DFT results

- C15 NbCr2 (Fd-3m), at 600 K: r²SCAN cubic force at classical thermal amplitudes (% of harmonic) 12, four-phonon percentage of the total scattering rate of heat-carrying phonons 8, percentage of κ_lat carried by phonon coherences 1
- Sr2Ru2O7 (Fd-3m): PBEsol+DMFT at 600 K share of the density of states projected onto magnetic ions at the poorer edge of that gap 0.00 %
- Ag2BiO3 (Pnn2): HSE06+SOC undoped electrical conductivity over relaxation time along the a axis at 900 K 0.00047 ×10¹⁸ per Ω m s, ratio of b-axis electrical conductivity to relaxation time at 900 K without doping 0.0010 ×10¹⁸ per Ω m s, ratio of c-axis electrical conductivity to relaxation time at 900 K without doping 0.00064 ×10¹⁸ per Ω m s
- ReTlLi2Cl8 (P-1, #2): r²SCAN+rVV10 volume per atom 23.9 Å³ per atom